First-principles data

According to r²SCAN+rVV10, BaCaCuTe3 (Cmcm) has a Ca quadrupolar coupling magnitude of 0.357 MHz, a highest ν_NQR(Ca) of 0.075 MHz, a Cu-site V_zz of 0.84 ×10²¹ V/m², an electric field gradient asymmetry η at the copper nucleus of 0.10, a Cu quadrupolar coupling magnitude of 4.44 MHz and a highest ν_NQR(Cu) of 2.22 MHz.
At the r²SCAN+rVV10 level, C16H11Cl7CoN3 (P-1) shows an avg. Bader charge (Co) of 1.26 e, an avg. Bader charge (C) of 0.22 e, an avg. Bader charge (N) of -1.27 e, an avg. Bader charge (H) of 0.13 e and an avg. Bader charge (Cl) of -0.35 e.